LaYBC₂ (No. 107) by DFT (r2SCAN) => formation energy -0.46 eV per atom
HfCo₂Zn (No. 123) by DFT (r2SCAN) => states at Fermi level with spin-orbit coupling 0.28 per eV per atom, cohesive energy with spin-orbit coupling 4.43 eV/atom